CuAgMnSiS₄ [I4̄] by BEEF-vdW (remark: another spin order may be lower) -> magnetic moment 5.00 μB per formula unit
AuCuFe2As2 [P-4m2] by DFT-LDA (remark: another spin order may be lower) -> magnetic moment 4.19 μB per formula unit
Er2MoO6 [C2/c] by HSE (remark: 4f moments left out) -> magnetic moment 0.00 μB per formula unit
CdZn7P16 [C2] by r²SCAN -> magnetic moment 0.00 μB per formula unit
La₆IrO₁₂ [R3̄] by revPBE0 (remark: doubtful: the run may have ended in a false, metastable or unconverged electronic or spin state; other calculations of this phase find no net moment) -> magnetic moment 1.00 μB per formula unit
Tl2NiPtO6 [R3] by r²SCAN+U -> magnetic moment 0.00 μB per formula unit
barium cuprate [P4/nmm] by HSE (remark: another spin order may be lower) -> magnetic moment 0.99 μB per formula unit
GdIn3 [Pm-3m] by BLYP (remark: in its own antiferromagnetic order) -> magnetic moment 0.00 μB per formula unit
thallium(III) sulfide [Cmc2₁] by r²SCAN+rVV10 -> magnetic moment 0.00 μB per formula unit
SrLaAl₄ [Imm2] by r²SCAN -> magnetic moment 0.97 μB per formula unit
TaV₃B₆ [Amm2] by r²SCAN -> magnetic moment 0.00 μB per formula unit
Ni₂ZnGa₂Sb [P3̄m1] by GGA-PBE -> magnetic moment 0.00 μB per formula unit
MoCo₅ [P6̄2m] by r²SCAN -> magnetic moment 6.63 μB per formula unit
TiNb₂Si₆ [C222] by r²SCAN -> magnetic moment 0.00 μB per formula unit
wakefieldite (yttrium orthovanadate) by r²SCAN+U -> magnetic moment 0.00 μB per formula unit
Mn₆As₂Se₃ [R3m] by r²SCAN+rVV10 -> magnetic moment 0.00 μB per formula unit
CsVSe₂ [C2/c] by r²SCAN -> magnetic moment 2.0 μB per formula unit
NiCo [Pm3̄m] by WC -> magnetic moment 2.36 μB per formula unit
Y₄Fe₉Ge₅ [R3m] by GGA-PBE (remark: another spin order may be lower) -> magnetic moment 4.66 μB per formula unit
Ni₂InSi₂ [I4/mmm] by r²SCAN+rVV10 -> magnetic moment 0.00 μB per formula unit
Na₆BiAs [P6̄m2] by HSE -> magnetic moment 0.00 μB per formula unit
Ti₂ReFe [Fm3̄m] by GGA-PBE -> magnetic moment 0.4 μB per formula unit
WMo₂N₃ [Amm2] by r²SCAN -> magnetic moment 0.00 μB per formula unit
SrCd₂As₂ [P3̄m1] by r²SCAN+rVV10 -> magnetic moment 0.00 μB per formula unit